* chalcostibite-type copper antimony diselenide: r²SCAN+SOC (remark: The undoped crystal's own electrons and holes change the coefficient by 10 μV/K or more up to 10¹⁸ per cm³ at 600 K and up to 10²⁰ at 900 K, and the second set's often at heavier doping and lower temperature too. Those values, of which some even have their sign reversed, hang on the gap, and on giving electrons and holes the same relaxation time. r2SCAN usually makes a gap too narrow) electrical conductivity per relaxation time σ/τ of the undoped material at 600 K 0.021 ×10¹⁸ per Ω m s, electrical conductivity per relaxation time σ/τ of the undoped material at 900 K 0.35 ×10¹⁸ per Ω m s
* B2Bi4O9 (P21/c, no. 14): r2SCAN average self-force constant of Bi 187 N/m, average self-force constant of B 590 N/m, average self-force constant of O 235 N/m
* trisodium trithioarsenite (P213, no. 198), Na-on-As antisite defect: r²SCAN with HSE06 band edges number of unpaired electrons per defect of charge +2 0.00, number of unpaired electrons per defect of charge 0 0.00, number of unpaired electrons per defect of charge -1 1, number of unpaired electrons per defect of charge -2 0.00
* Ca2O4Ti (Pnma, no. 62), vacancy on the O sublattice, on the 4c site with fractional coordinates (0.05, 0.25, 0.72): r²SCAN with HSE06 band edges (remark: further charges may be stable) 0–0 transition energy for hole capture starting from charge state +1 3.04 eV, lattice reorganization energy λ (h⁺ capture, initial q = +1) 2.21 eV, average phonon energy ⟨ħω⟩ for hole trapping at a defect of charge +1 35 meV, lower-bound Huang-Rhys factor for capture of a hole by the defect with charge +1 63.2, ΔEb (classical, nonradiative hole capture, q = +1) 0.08 eV
* Ni12Pt2Si7 (P-6, no. 174): r2SCAN calculated fundamental gap including spin–orbit effects 0.00 eV
* Ca2Pd4Sn3Zn (P-4m2, no. 115): r2SCAN imaginary part of the interband dielectric function at 3 eV 5.3, imaginary part of the interband dielectric function at 5 eV 6.0
* Ni9PdTi2 (P4/mmm, no. 123): r²SCAN+SOC orbital moment per Ti atom (M ∥ c) -0.001 μB, orbital moment per Pd atom (M ∥ c) 0.035 μB, local orbital moment on Ti for spin quantisation along the a axis -0.002 μB, local orbital moment on Pd for spin quantisation along the a axis 0.025 μB
* AsCaF5 (P21/c, no. 14): r2SCAN arsenic 4s occupation number per atom 1.6, barycentre of the filled part of the As 4s band referenced to the valence band edge Ev -6.29 eV, arsenic 4p occupation number per atom 1.3, barycentre of the filled part of the As 4p band referenced to the valence band edge Ev -4.22 eV, fluorine 2p occupation number per atom 5.6, barycentre of the filled part of the F 2p band referenced to the valence band edge Ev -2.75 eV
* Al2SiSe (I-42d): r2SCAN optical dielectric constant 8.94, ε_ion 2.83, refractive index n 2.99, n_max − n_min 0.056, sub-gap reflectivity R 0.249, electronic polarisability 16.2 Å³ per formula unit
* B2Li3O6Y (P21/c, no. 14): r2SCAN phonon cut-off frequency ν_max 1429 1/cm, maximum longitudinal phonon frequency at the Gamma point 1429 1/cm, arithmetic mean of the phonon frequencies 519 1/cm, θD (from mean phonon frequency) 995 K, max. phononic bandgap width 228 1/cm, zero-point vibrational energy 96.5 meV atom⁻¹
* α-niobium(IV) oxide: r²SCAN+rVV10 magnetization M 0.00 μ_B/atom
* As3In7Sb4 (R3m, no. 160): HSE06 calculated E_gap 0.00 eV
* CuGe2LuNi (I-4m2, no. 119): MACE-MPA-0 (machine-learned potential) bulk modulus 121 GPa
* Ba3O9Ta2V (P-3m1, no. 164): r²SCAN+U 298 K rms displacement ⟨u_c²⟩^(1/2) of barium atoms 0.075 Å, rms displacement of Ba perpendicular to c at 298 K 0.074 Å, 298 K rms displacement ⟨u_c²⟩^(1/2) of tantalum atoms 0.051 Å, rms displacement of Ta perpendicular to c at 298 K 0.052 Å, 298 K rms displacement ⟨u_c²⟩^(1/2) of vanadium atoms 0.058 Å, rms displacement of V perpendicular to c at 298 K 0.057 Å
* InSe2Ta (P-6m2, no. 187): r2SCAN shortest Ta–Se bond length 2.59 Å, shortest In–Se bond length 3.01 Å
* Sr2Mg2Zn2Si3Ge (C2), on the lattice of Sr2Mg2Au2Si3Ge: r2SCAN nearest-neighbor distance averaged over all atoms 2.695 Å, mean bond length between the Zn site and its 8 nearest neighbours 2.863 Å